Calculated properties

Task: estimate the r²SCAN result for InV2Nb in P4/mmm, #123.
Answer: R(450 nm) 54 %, R(550 nm) 54 %, R(633 nm) 53 % and R(650 nm) 53 %

Q: What does r²SCAN give for Ti5HfN6 in C2/m, #12?
A: The R(450 nm) is 21 %, the R(550 nm) is 74 %, the R(633 nm) is 87 % and the R(650 nm) is 88 %.

Q: What does r²SCAN give for Ag3Al5 in Amm2?
A: The R(450 nm) is 76 %, the R(550 nm) is 76 %, the R(633 nm) is 79 % and the R(650 nm) is 80 %.

Task: estimate the r²SCAN result for SrIrGa6 in P4/mmm.
Answer: R(450 nm) 49 %, R(550 nm) 56 %, R(633 nm) 63 % and R(650 nm) 65 %

Q: What does r²SCAN give for Mo6Ta in C2/m, #12?
A: The R(450 nm) is 60 %, the R(550 nm) is 58 %, the R(633 nm) is 59 % and the R(650 nm) is 60 %.

Task: estimate the r²SCAN result for Ba3Ir2Sn4 in C2/m.
Answer: R(450 nm) 41 %, R(550 nm) 42 %, R(633 nm) 41 % and R(650 nm) 42 %

Task: estimate the r²SCAN result for AlZn2Pd4Ca in R-3m, #166.
Answer: R(450 nm) 49 %, R(550 nm) 61 %, R(633 nm) 66 % and R(650 nm) 67 %

Q: What does r²SCAN give for Zn4ScCa3 in P4/mmm, #123?
A: The R(450 nm) is 51 %, the R(550 nm) is 48 %, the R(633 nm) is 49 % and the R(650 nm) is 52 %.

Q: What does r²SCAN give for Ir4Zn2SnGe in P4/mmm?
A: The R(450 nm) is 43 %, the R(550 nm) is 46 %, the R(633 nm) is 51 % and the R(650 nm) is 52 %.

Task: estimate the r²SCAN result for AlCuPtHf in F-43m, #216.
Answer: R(450 nm) 39 %, R(550 nm) 41 %, R(633 nm) 56 % and R(650 nm) 58 %

Task: estimate the r²SCAN result for Mg4AgZn3 in R-3m.
Answer: R(450 nm) 81 %, R(550 nm) 86 %, R(633 nm) 89 % and R(650 nm) 89 %

Task: estimate the r²SCAN result for Sn2Cu2La in P4/nmm, #129.
Answer: R(450 nm) 51 %, R(550 nm) 52 %, R(633 nm) 53 % and R(650 nm) 54 %

Task: estimate the r²SCAN result for Al7CdBa2 in P-4m2, #115.
Answer: R(450 nm) 63 %, R(550 nm) 61 %, R(633 nm) 60 % and R(650 nm) 59 %

Task: estimate the r²SCAN result for Pd5MgSrP2 in P4/mmm, #123.
Answer: R(450 nm) 55 %, R(550 nm) 57 %, R(633 nm) 63 % and R(650 nm) 63 %

Q: What does r²SCAN give for Zn6AuNi5 in Cmmm, #65?
A: The R(450 nm) is 42 %, the R(550 nm) is 54 %, the R(633 nm) is 60 % and the R(650 nm) is 61 %.

Task: estimate the r²SCAN result for AuCu2Ge4 in C2/m, #12.
Answer: R(450 nm) 74 %, R(550 nm) 75 %, R(633 nm) 74 % and R(650 nm) 74 %

Q: What does r²SCAN give for Hf2SbAs in P63/mmc, #194?
A: The R(450 nm) is 44 %, the R(550 nm) is 44 %, the R(633 nm) is 45 % and the R(650 nm) is 45 %.

Q: What does r²SCAN give for In5Zn2Ti4 in P2/m, #10?
A: The R(450 nm) is 44 %, the R(550 nm) is 48 %, the R(633 nm) is 51 % and the R(650 nm) is 52 %.

Task: estimate the r²SCAN result for CaMg2Ga10 in Fmmm.
Answer: R(450 nm) 80 %, R(550 nm) 79 %, R(633 nm) 79 % and R(650 nm) 79 %

Q: What does r²SCAN+rVV10 give for BaZr2Se4 in Cmcm?
A: The R(450 nm) is 30 %, the R(550 nm) is 29 %, the R(633 nm) is 31 % and the R(650 nm) is 32 %.

Q: What does r²SCAN give for V3Nb2B6 in Cmmm, #65?
A: The R(450 nm) is 49 %, the R(550 nm) is 51 %, the R(633 nm) is 53 % and the R(650 nm) is 53 %.

Q: What does r²SCAN give for InHf4SiC2 in P-6m2, #187?
A: The R(450 nm) is 45 %, the R(550 nm) is 50 %, the R(633 nm) is 56 % and the R(650 nm) is 56 %.

Q: What does r²SCAN give for RuMgNd4 in F-43m, #216?
A: The R(450 nm) is 60 %, the R(550 nm) is 58 %, the R(633 nm) is 57 % and the R(650 nm) is 57 %.

Q: What does r²SCAN give for Zn2AgMg4Ba in R-3m, #166?
A: The R(450 nm) is 71 %, the R(550 nm) is 73 %, the R(633 nm) is 69 % and the R(650 nm) is 67 %.